Computed values

Q: What does PBE+D3(BJ) give for Se$_2$S$_7$ (No. 1)?
A: The unit cell volume (Z = 1) is 210.5 Å³.

Task: estimate the r²SCAN+U result for V$_3$AlSr$_8$O$_{16}$ (No. 12).
Answer: unit cell volume (56 atoms) 729.1 Å³

Q: What does r2SCAN give for V3ZnC (Cmcm)?
A: The unit cell volume is 238.8 Å³ and the number of formula units Z is 4.

Q: What does r2SCAN give for K$_4$Rb$_8$AsP$_3$ (No. 44)?
A: The unit cell volume is 1247 Å³ and the number of atoms in the cell is 32.

Q: What does SCAN give for Cs2TeBr4I2 (I4/mmm)?
A: The unit cell volume is 724.5 Å³ and the number of atoms in the cell is 18.

Q: What does r2SCAN give for ScF$_3$ (scandium fluoride) (No. 62)?
A: The unit cell volume (Z = 4) is 170.2 Å³.

Q: What does r²SCAN+D3(BJ) give for Cu$_2$BeSiS$_4$ (No. 82)?
A: The unit cell volume (16 atoms) is 260.5 Å³ and the volume per atom is 16.28 Å³.

Q: What does r2SCAN give for Ru$_3$YB$_2$ (No. 191)?
A: The unit cell volume is 78.59 Å³ and the number of formula units Z is 1.

Q: What does r2SCAN give for IrNiY$_2$ (No. 11)?
A: The unit cell volume (Z = 2) is 166.7 Å³.

Q: What does PBEsol give for Cs2K2ZnAs2 (R-3m)?
A: The unit cell volume (hexagonal axes) is 830.6 Å³ and the number of atoms in the cell is 21.

Q: What does r2SCAN give for NbPO$_5$ (niobium oxyphosphate) (No. 15)?
A: The unit cell volume (56 atoms) is 629.4 Å³ and the volume per atom is 11.24 Å³.

Q: What does r2SCAN give for AlZrSc (No. 129)?
A: The unit cell volume (6 atoms) is 125.9 Å³.

Task: estimate the r²SCAN+rVV10 result for La$_3$Si$_2$As$_2$ (No. 166).
Answer: unit cell volume (hexagonal axes) 544.5 Å³ and number of atoms in the cell 21

Q: What does r2SCAN give for Mg$_2$SiO$_4$ (magnesium orthosilicate) (No. 36)?
A: The unit cell volume is 242.0 Å³ and the number of atoms in the cell is 28.

Task: estimate the rigid-ion Morse (force field) result for TiSiO$_4$ (titanium orthosilicate) (No. 82).
Answer: unit cell volume 240.2 Å³, number of atoms in the cell 12 and volume per atom 20.02 Å³

Q: What does Hartree-Fock give for MgCa$_3$C$_6$ (No. 6)?
A: The unit cell volume (Z = 1) is 170.9 Å³.

Q: What does TM give for Fe2Ni2Tl (R-3m)?
A: The unit cell volume (hexagonal axes) is 195.7 Å³ and the number of atoms in the cell is 15.

Task: estimate the r²SCAN+D3(BJ) result for O1-cobalt dioxide (No. 164).
Answer: unit cell volume 28.67 Å³, number of atoms in the cell 3 and volume per atom 9.557 Å³

Q: What does r2SCAN give for MoTiN$_2$ (No. 187)?
A: The unit cell volume (Z = 1) is 39.32 Å³.

Task: estimate the r2SCAN result for TaPd6Sb (P4/mmm).
Answer: unit cell volume (8 atoms) 126.4 Å³

Task: estimate the PBE+U result for FeGd$_3$O$_6$ (No. 36).
Answer: unit cell volume 572.4 Å³, number of formula units Z 4 and volume per atom 14.31 Å³

Task: estimate the PET-OMAD-S (machine-learned potential) result for Al$_6$Zr$_3$Hf$_3$C$_{10}$ (No. 164).
Answer: unit cell volume 261.4 Å³ and number of formula units Z 1

Q: What does MACE-MPA-0 (machine-learned potential) give for GaAgCaSb$_2$ (No. 156)?
A: The unit cell volume (Z = 1) is 139.4 Å³.

Task: estimate the PET-OMat-S (machine-learned potential) result for Cr$_4$ScC$_4$ (No. 87).
Answer: unit cell volume 184.6 Å³ and number of formula units Z 2

Task: estimate the r²SCAN+rVV10 result for Ga$_4$AuCuLa$_2$ (No. 38).
Answer: unit cell volume 334.6 Å³ and number of atoms in the cell 16

Q: What does r2SCAN give for Al$_3$MnLa$_3$Si$_2$ (No. 189)?
A: The unit cell volume is 201.1 Å³ and the number of atoms in the cell is 9.

Q: What does rigid-ion Morse (force field) give for ordered Mg$_{0.75}$Zn$_{0.25}$O (No. 12)?
A: The unit cell volume is 150.5 Å³, the number of atoms in the cell is 16 and the volume per atom is 9.408 Å³.

Task: estimate the r²SCAN+rVV10 result for NiIrRu$_4$ (No. 156).
Answer: unit cell volume 78.63 Å³, number of formula units Z 1 and volume per atom 13.11 Å³

Task: estimate the r²SCAN+rVV10 result for GaMg$_3$AgTe$_5$ (No. 4).
Answer: unit cell volume (40 atoms) 1286 Å³

Q: What does MACE-MPA-0 (machine-learned potential) give for MoZrN (No. 156)?
A: The unit cell volume is 41.56 Å³ and the number of atoms in the cell is 3.

Task: estimate the r2SCAN result for BeHf$_2$B$_3$ (No. 187).
Answer: unit cell volume 63.00 Å³, number of formula units Z 1 and volume per atom 10.50 Å³

Q: What does r2SCAN give for Co$_2$SiB (No. 4)?
A: The unit cell volume is 74.64 Å³ and the number of atoms in the cell is 8.